Ag4MgZn4 (No. 139) by r2SCAN meta-GGA => resistivity at 300 K (a) 6.4 μΩ cm, resistivity at 300 K (c) 5.3 μΩ cm
Al4Ge2IrY2 (No. 139) by r2SCAN meta-GGA => resistivity at 300 K (a) 21 μΩ cm, resistivity at 300 K (c) 77 μΩ cm